DFT results

[SCAN] MgY₃N in #221: conventional cell volume (Z = 1) = 115.2 Å³
[rev-vdW-DF2] Pb₂Si₃C₃Sn₂ in #156: cell volume (Z = 1) = 187.7 Å³, volume per atom = 18.77 Å³
[SevenNet-0 (machine-learned potential)] Ca₂ZnF₆ in #71: volume of the conventional unit cell = 232.1 Å³, number of atoms in the cell = 18
[r2SCAN] Ba2BiI in R-3m: unit cell volume (hexagonal axes, 12 atoms) = 569.6 Å³
[PBEsol] ZrPdNiSn in #216: unit cell volume (16 atoms) = 262.7 Å³
[HSE06] alumotantite (AlTaO₄): cell volume = 239.3 Å³, number of formula units Z = 4
[r²SCAN+rVV10] ordered MgTe₀.₈Se₀.₂ in #82: volume of the conventional unit cell = 635.2 Å³, number of atoms in the cell = 20, volume per atom = 31.76 Å³
[r²SCAN+D3(BJ)+SOC] CdIn₄Sb₄S in #160: conventional cell volume (hexagonal axes, 30 atoms) = 985.1 Å³
[HISS] TaNi₆Sn in #123: volume of the unit cell (Z = 1) = 96.37 Å³, volume per atom = 12.05 Å³
[BLYP] AgBC in #194 (remark: doubtful: it relaxed to a cell whose proportions differ from the given one's by over 8%): volume of the conventional unit cell = 69.22 Å³, number of atoms in the cell = 6, volume per atom = 11.54 Å³
[r2SCAN] CsK2As7 in P-1: unit cell volume = 690.8 Å³, number of atoms in the cell = 20
[r2SCAN] V5Mn4Cu in P4/mmm: unit cell volume (10 atoms) = 118.5 Å³
[PBE0] GaV₄S₈ in #216: cell volume V (Z = 4) = 964.6 Å³
[rSCAN] rock-salt NaBr in Fm-3m: unit cell volume = 210.3 Å³, number of atoms in the cell = 8
[r²SCAN+rVV10] CrRu2Rh6 in C2/m: unit cell volume = 239.7 Å³, number of formula units Z = 2
[WC] K₂LiP in #63: volume of the unit cell = 449.6 Å³, number of atoms in the cell = 16
[BEEF-vdW] WGa₂ in #166: cell volume (hexagonal axes, Z = 6) = 309.0 Å³
[PBEsol] Ga7As2P2Sb3 in P1: cell volume V = 345.5 Å³, number of formula units Z = 1, volume per atom = 24.68 Å³
[MACE-MPA-0+D3(BJ) (machine-learned potential)] GeSiO4 in P21: unit cell volume (12 atoms) = 185.9 Å³
[SG4] Y2InO in R-3m: unit cell volume (hexagonal axes, Z = 3) = 240.8 Å³, volume per atom = 20.06 Å³
[PBEsol] ordered W₀.₅Mo₂.₅Pt in #115: volume of the unit cell = 122.1 Å³, number of atoms in the cell = 8
[r2SCAN] YZr₃N₄ in #221: unit-cell volume (8 atoms) = 100.7 Å³, volume per atom = 12.59 Å³
[r2SCAN] Mg₃ZnO₄ in #65: unit cell volume = 149.9 Å³, number of formula units Z = 2
[r2SCAN] HgCd₂ in #65: unit cell volume (12 atoms) = 275.6 Å³